DFT results

Task: estimate the r2SCAN meta-GGA result for a neutral Cu vacancy in cuprous oxide (Cu<sub>2</sub>O) (Cmcm) (Cu-rich growth conditions, 4c site at fractional coordinates (0, 0.31, 0.25)).
Answer: E<sub>f</sub> 0.13 eV

Q: What does PET-OMat-S (machine-learned potential) give for neutral Se on the Co site (4-fold site) in Co<sub>5</sub>Se<sub>8</sub> (I-4m2) (26-atom cell, Se-rich growth conditions)?
A: The E<sub>f</sub> is 0.70 eV.

Q: What does MACE-MPA-0 (machine-learned potential) give for neutral interstitial O in Sn<sub>2</sub>GeSi (Cm) (24-atom cell, chemical potentials of the pure elements)?
A: The E<sub>f</sub> is -2.25 eV.

Task: estimate the HSE06 hybrid DFT result for a neutral Ge vacancy (next to 5 Ge, 3 Mo and 2 W) in MoWGe<sub>4</sub> (Cmmm) (36-atom cell, chemical potentials of the pure elements) (remark: doubtful: it includes the strain energy of another functional's geometry).
Answer: E<sub>f</sub> 2.20 eV

Q: What does DFT (PBEsol) give for a neutral Hf vacancy in Zr<sub>5</sub>HfN<sub>6</sub> (P-6m2) (48-atom cell, chemical potentials of the pure elements) (remark: doubtful)?
A: The E<sub>f</sub> is 4.52 eV.

Task: estimate the PET-MAD-S 1.6+D3(BJ) (machine-learned potential) result for neutral Te on the S site (site 1 of 2) in Mo<sub>3</sub>S<sub>3</sub>SeTe<sub>2</sub> (Cm) (36-atom cell, chemical potentials of the pure elements).
Answer: E<sub>f</sub> 1.23 eV

Q: What does rMS-RPBEl give for a neutral Cu-on-In antisite (12-fold site) in YCuIn5 (P4/mmm) (28-atom cell, from the pure elements) (remark: doubtful: it includes the strain energy of another functional's geometry)?
A: The E<sub>f</sub> is 0.45 eV.

Q: What does r2SCAN meta-GGA give for a neutral Sr vacancy in Zn<sub>8</sub>Ni<sub>4</sub>Sr (I4/mmm) (Sr-rich limit)?
A: The E<sub>f</sub> is 1.20 eV.

Q: What does r2SCAN meta-GGA give for a neutral C vacancy in NbTi<sub>5</sub>C<sub>6</sub> (C2/m) (Wyckoff 4i, x = 0.25, y = 0, z = 0.75, carbon-rich growth)?
A: The E<sub>f</sub> is 0.57 eV.

Task: estimate the AM05 result for a neutral W vacancy (next to 2 Ge and 8 Si) in W3MoGeSi7 (Imm2) (36-atom cell, from the pure elements) (remark: doubtful: it includes the strain energy of another functional's geometry).
Answer: E<sub>f</sub> 3.09 eV

Task: estimate the r2SCAN meta-GGA result for a neutral Ir vacancy in CsCl-type IrY (Ir-rich limit).
Answer: E<sub>f</sub> 1.09 eV

Task: estimate the SOGGA result for a neutral S vacancy (next to 1 Ni and 2 Ta) in a sheet of Ta<sub>2</sub>NiS<sub>6</sub> (27-atom cell, chemical potentials of the pure elements) (remark: doubtful: it includes the strain energy of another functional's geometry).
Answer: E<sub>f</sub> 2.54 eV

Task: estimate the r2SCAN+U result for a neutral O vacancy in FeAs<sub>3</sub>O<sub>9</sub> (Cc) (O-rich limit).
Answer: E<sub>f</sub> 1.58 eV

Task: estimate the MACE-MPA-0 (machine-learned potential) result for a neutral O vacancy in RuBaSbO<sub>6</sub> (P312) (27-atom cell, chemical potentials of the pure elements).
Answer: E<sub>f</sub> 2.87 eV

Q: What does HSE06 hybrid DFT give for neutral interstitial B in GaCuHf<sub>4</sub> (P4/mcc) (24-atom cell, chemical potentials of the pure elements) (remark: doubtful: it includes the strain energy of another functional's geometry)?
A: The E<sub>f</sub> is 0.11 eV.

Q: What does BEEF-vdW give for a neutral native In interstitial in AlGa<sub>4</sub>In<sub>3</sub>N<sub>8</sub> (R3m) (48-atom cell, chemical potentials of the pure elements) (remark: doubtful: it includes the strain energy of another functional's geometry)?
A: The E<sub>f</sub> is 6.06 eV.

Task: estimate the HSE06 hybrid DFT result for a neutral As vacancy (site 2 of 3) in Ga<sub>4</sub>In<sub>2</sub>As<sub>5</sub>Sb (C2) (24-atom cell, chemical potentials of the pure elements) (remark: doubtful: it includes the strain energy of another functional's geometry).
Answer: E<sub>f</sub> 3.03 eV

Task: estimate the HSE06 hybrid DFT result for a neutral Y vacancy in Ga<sub>12</sub>PdY<sub>4</sub> (Im-3m) (34-atom cell, chemical potentials of the pure elements) (remark: doubtful: it includes the strain energy of another functional's geometry).
Answer: E<sub>f</sub> 3.52 eV

Task: estimate the DFT-LDA result for a neutral Mg vacancy in Al<sub>3</sub>RhMg<sub>2</sub> (P6<sub>3</sub>/mmc) (36-atom cell, chemical potentials of the pure elements) (remark: doubtful: it includes the strain energy of another functional's geometry).
Answer: E<sub>f</sub> 1.78 eV

Task: estimate the r2SCAN meta-GGA result for a neutral Ca vacancy in Sn<sub>4</sub>Ca<sub>12</sub>NaSbTe<sub>18</sub> (P4mm) (Ca-rich limit).
Answer: E<sub>f</sub> 4.36 eV

Q: What does r2SCAN meta-GGA give for a neutral Cu vacancy (next to 4 Ag, 6 Cu and 2 Ti) in Ti3AgCu4 (Pmm2) (32-atom cell, from the pure elements)?
A: The E<sub>f</sub> is 0.95 eV.

Q: What does DFT (PBEsol) give for a neutral N vacancy (site 4 of 6) in AlGa<sub>2</sub>N<sub>3</sub> (Pm) (48-atom cell, chemical potentials of the pure elements)?
A: The E<sub>f</sub> is 5.21 eV.

Q: What does r2SCAN meta-GGA give for a neutral O vacancy in pyrochlore Ru<sub>2</sub>Cd<sub>2</sub>O<sub>7</sub> (O-rich limit)?
A: The E<sub>f</sub> is 2.14 eV.

Task: estimate the r2SCAN meta-GGA result for a neutral Sr vacancy (site 1 of 2) in Sr<sub>4</sub>N<sub>2</sub>BrI (R-3m) (32-atom cell, chemical potentials of the pure elements).
Answer: E<sub>f</sub> 4.40 eV